- In2Ga2As3Sb (R3m, No. 160): vdW-DF-C09 unit-cell volume (hexagonal axes, 24 atoms) 660.5 Å³
- NaGeS2 (P2/m): r²SCAN unit-cell volume (8 atoms) 191.2 Å³
- Mg2PtCd (Fm-3m, No. 225): GGA-PBEsol volume of the conventional unit cell 276.3 Å³, number of formula units Z 4, volume per atom 17.27 Å³
- TaTe4 (P4/mcc, No. 124): r²SCAN unit cell volume 303.0 Å³, number of formula units Z 2
- Sb4Te3Se3 (Cm, No. 8): r2SCAN+rVV10 volume of the unit cell 601.8 Å³, number of formula units Z 2
- SrPtO3 (Imma, No. 74): HISS volume of the conventional unit cell (Z = 4) 241.5 Å³
- Nb2C (P-3m1, No. 164): GGA-PBEsol cell volume V 41.38 Å³, number of formula units Z 1
- Zr4Ti4CuAg3 (I4mm, No. 107): GGA-PBEsol unit cell volume 433.8 Å³, number of formula units Z 2, volume per atom 18.08 Å³
- ordered Sn0.5Si0.125Ge0.375 (P3m1, No. 156): r2SCAN+D3(BJ) unit-cell volume 224.1 Å³, number of atoms in the cell 8
- LiCuClBr (P3m1, No. 156): PET-OMAD-S (machine-learned potential) conventional cell volume (4 atoms) 83.13 Å³, volume per atom 20.78 Å³
- Ba(BrO3)2·H2O (C2/c, No. 15): r²SCAN unit cell volume 692.2 Å³, number of formula units Z 4
- Zn3Ni2Mn4O12 (C2/c, No. 15): r2SCAN+U cell volume 869.4 Å³, number of atoms in the cell 84
- Ti2MoNi (Fm-3m): AM05 cell volume 224.4 Å³, number of atoms in the cell 16
- Nb5Te4 (I4/m, No. 87): GGA-PBEsol cell volume 382.5 Å³, number of atoms in the cell 18
- HfZn (Cmcm, No. 63): GGA-PBEsol volume of the conventional unit cell (Z = 4) 141.8 Å³
- CsRbI2Cl12 (R-3m, No. 166): SCAN conventional cell volume (hexagonal axes, 48 atoms) 1494 Å³
- Y2TiMoCSi2 (P1, No. 1): MACE-MPA-0 (machine-learned potential) conventional cell volume 369.9 Å³, number of atoms in the cell 21
- ScIrCoGa (F-43m, No. 216): SevenNet-0 (machine-learned potential) unit-cell volume 233.2 Å³, number of atoms in the cell 16
- Ga3Sb2N (Cmc21): r²SCAN unit cell volume 511.7 Å³, number of atoms in the cell 24, volume per atom 21.32 Å³
- PbHfS3 (Pnma, No. 62): HSEsol volume of the unit cell (Z = 4) 448.0 Å³
- In2Ga2AsSbP2 (Pm, No. 6): HISS conventional cell volume 201.1 Å³, number of atoms in the cell 8, volume per atom 25.14 Å³
- Sn2Pb3Se2Te3 (R3m, No. 160): HSE06 volume of the unit cell (hexagonal axes, 30 atoms) 943.8 Å³
- Ag16In15SbSe16S16 (C2, No. 5): HSEsol unit cell volume 3261 Å³, number of atoms in the cell 128
- PbZnTe2 (C2/m, No. 12): r²SCAN unit cell volume 773.2 Å³, number of atoms in the cell 24
- BaGaSnH (P3m1, No. 156): r2SCAN+rVV10 cell volume 95.20 Å³, number of formula units Z 1
- CaAl2SnO6 (R3, No. 146): SevenNet-0 (machine-learned potential) volume of the unit cell (hexagonal axes) 319.8 Å³, number of atoms in the cell 30, volume per atom 10.66 Å³
- C6HF2N3O6 (C2, No. 5): rVV10 cell volume (36 atoms) 442.5 Å³, volume per atom 12.29 Å³
- Ni3C (R-3c): r²SCAN volume of the conventional unit cell (hexagonal axes) 229.9 Å³, number of atoms in the cell 24, volume per atom 9.580 Å³
- Hf2TiN2 (R3m, No. 160): GGA-PBEsol volume of the conventional unit cell (hexagonal axes) 192.3 Å³, number of atoms in the cell 15, volume per atom 12.82 Å³
- AgAl2SbSe2 (I-4m2, No. 119): r2SCAN+rVV10 unit cell volume (Z = 2) 312.1 Å³
- cinnabar-type HgSe: rVV10 unit cell volume (Z = 3) 165.3 Å³, volume per atom 27.56 Å³
- BaYAgTe3 (Cmcm): r2SCAN+rVV10 cell volume 769.2 Å³, number of formula units Z 4